Calculated properties

rhombohedral aluminum fluoride, +3% biaxial strain in the (0001) plane by PBEsol → wavenumber of the lowest-lying optical phonon at the Brillouin zone centre (negative if imaginary) 38.78 cm⁻¹
cassiterite (tin dioxide), -0.8% biaxial strain in the (001) plane by LDA → direction-averaged hole mass mh (harmonic mean) 1.428 m_e, total energy per atom referenced to zero strain 1.510 meV atom⁻¹, mean in-plane stress σ∥ (positive = tensile) -2.608 GPa